Calculated properties

Crystal; Symmetry; Method; Remark; Calculated band gap [eV]; expt.
cubic TiAlCo₄; #216; r2SCAN; doubtful; 0.0; -
triclinic C₁₆H₁₀CdN₆S₂; #2; HSE06; -; 3.2; -
CdTe; -; HSE06; -; 1.5; band gap 1.5 eV (bulk)
monoclinic Ba₂SrCaS₄; #10; sX-LDA; -; 2.5; -